DFT results

Formula; Symmetry; Case; Method; HSE06 donor ionization energy [eV]; Acceptor transition level of the defect above the valence band maximum (HSE06) [eV]; Deepest defect level from the nearest band edge (HSE06) [eV]
BeCdSe2; Pna21, No. 33; iron incorporated on the cadmium sublattice; the study of a defect in HSE06 (with r2SCAN's lattice and size correction); 2.65; 2.78; 0.16